DFT results

Within r2SCAN meta-GGA, amorphous Fe₆₃Ta₁₄Nb₈P₁₅ (remark: a learned potential made the glass) is found to have a dens. of 9.205 g/cc, an average CN of 12.375, a mean nearest-neighbour bond distance of 2.658 Å and an energy of formation from the elements of -0.109 eV atom⁻¹.
Within r2SCAN meta-GGA, Mg₂MnGa₃ (space group Cmcm) is found to have a shear modulus of 41.5 GPa, a Young's modulus of 102 GPa, a Poisson's ratio ν of 0.23, a crystallographic density D_x of 5.11 g/cc, a bulk modulus of 62.9 GPa and a universal anisotropy index A^U of 0.24.
Within r2SCAN meta-GGA, RhCuAl₂ (space group Cmme) is found to have an average Bader charge of Rh of -2.88 e, an average Bader charge of Cu of -0.82 e and an average Bader charge of Al of 1.85 e.
Heusler Pd₂MnIn was studied in r2SCAN meta-GGA, where its absorptive part of the interband relative permittivity at 0.5 eV equals 13, its absorptive part of the interband relative permittivity at 0.75 eV equals 4.7, its absorptive part of the interband relative permittivity at 1 eV equals 5.4, its absorptive part of the interband relative permittivity at 1.25 eV equals 5.7, its absorptive part of the interband relative permittivity at 1.5 eV equals 6.7 and its absorptive part of the interband relative permittivity at 2 eV equals 6.6.